Simulation summary

Ce2 O2 Po1 (I4/mmm) by r²SCAN -> conventional cell volume 223.1 Å³, number of atoms in the cell 10
ordered Al0.25Ga0.75Sb0.25As0.75 (R3m) by GGA-PBE -> unit cell volume (hexagonal axes) 608.4 Å³, number of atoms in the cell 24
Mo2IrRh (I4/mmm) by optPBE-vdW -> cell volume (Z = 2) 120.1 Å³
cubic perovskite BaTiO3 by GGA-PBEsol -> unit cell volume (5 atoms) 63.25 Å³
ordered Sc0.8Al0.2N (C2/m) by GGA-PBE -> unit cell volume 219.4 Å³, number of atoms in the cell 20, volume per atom 10.97 Å³
scheelite-type ZrSiO4 by PW91 -> cell volume V (Z = 4) 241.4 Å³
SrCaAg2As2 (P-3m1) by r²SCAN+rVV10 -> unit cell volume 138.8 Å³, number of atoms in the cell 6
Cs1 H6 Ir1 K1 Rb1 (F-43m) by r²SCAN -> unit cell volume (Z = 4) 669.0 Å³
ordered Hf0.5Zr0.5O2 (I41/a) by BLYP -> cell volume (24 atoms) 285.9 Å³
Al1 Cl6 Rb2 Tl1 (P4/mmm) by GGA-PBEsol -> unit-cell volume 304.0 Å³, number of atoms in the cell 10, volume per atom 30.40 Å³
Cs2NiO2 (I4/mmm) by r²SCAN+rVV10 -> unit cell volume 254.4 Å³, number of formula units Z 2
Sr3Lu2O5Te (P4/mmm) by DFT-LDA -> cell volume (11 atoms) 196.7 Å³, volume per atom 17.88 Å³
Fe1 In1 O6 W1 (P312) by r²SCAN+U -> volume of the unit cell 104.0 Å³, number of formula units Z 1
Au2 P1 Rb1 S4 (I222) by WC -> cell volume V 401.8 Å³, number of formula units Z 2
La1 Na1 O6 V2 (Fm-3m) by r²SCAN -> conventional cell volume 438.0 Å³, number of atoms in the cell 40
cubic BAs (F-43m) by CHGNet 0.3.0 (machine-learned potential) -> volume of the conventional unit cell (Z = 4) 113.8 Å³
Cd3 S1 Te2 (Cm) by PET-MAD-S 1.6 (machine-learned potential) -> unit cell volume (12 atoms) 380.7 Å³
Au4 I2 Te1 (C2/m) by r²SCAN+D4 -> cell volume V 878.9 Å³, number of formula units Z 4
Fe4 Nb1 Sc1 (F-43m) by r²SCAN -> conventional cell volume 337.6 Å³, number of atoms in the cell 24, volume per atom 14.07 Å³
Ca1 Mn1 O8 S2 (C2/m) by HSE -> conventional cell volume 316.3 Å³, number of atoms in the cell 24, volume per atom 13.18 Å³
KZn8GaAl10S24 (P1) by HSE -> volume of the unit cell (44 atoms) 958.8 Å³, volume per atom 21.79 Å³
Ru1 Si1 Y1 (P-6m2) by vdW-DF2 -> cell volume V 63.06 Å³, number of atoms in the cell 3
Ge2 Ir1 Pd1 Y1 (I-4m2) by r²SCAN -> conventional cell volume (10 atoms) 178.3 Å³, volume per atom 17.83 Å³
trigonal Te by SevenNet-l3i5 (machine-learned potential) -> volume of the conventional unit cell 106.3 Å³, number of atoms in the cell 3
Cu6 Sn1 (R-3m) by HISS+SOC -> unit cell volume (hexagonal axes, 21 atoms) 280.3 Å³
Al1 Mn1 (Pm-3m) by r²SCAN -> unit cell volume 27.99 Å³, number of atoms in the cell 2
N12 O1 P6 Zn4 (I-43m) by r²SCAN -> unit cell volume 516.6 Å³, number of formula units Z 2
KNdTe4 (P4/nbm) by r²SCAN+rVV10 -> volume of the conventional unit cell (Z = 2) 416.0 Å³
Br1 Ga1 O4 Sb2 (P4/mmm) by DFT-LDA -> conventional cell volume (Z = 1) 113.1 Å³, volume per atom 14.14 Å³
K3Na3GeI8 (R-3m) by r²SCAN+rVV10 -> unit cell volume (hexagonal axes, 45 atoms) 1753 Å³
F6 Ra1 Sn1 (R-3) by PET-MAD-S 1.6 (machine-learned potential) -> volume of the unit cell (hexagonal axes) 369.5 Å³, number of atoms in the cell 24
Ir1 La2 Pd1 (Fm-3m) by PET-OMAD-S (machine-learned potential) -> volume of the unit cell (16 atoms) 365.4 Å³